formula & symmetry & theory & result \\
\hline
V3Cr & P4/mmm & PBEsol & volume of the conventional unit cell 49.69 Å³; number of atoms in the cell 4; volume per atom 12.42 Å³ \\
wurtzite cadmium telluride & - & r2SCAN & unit cell volume (Z = 2) 140.8 Å³ \\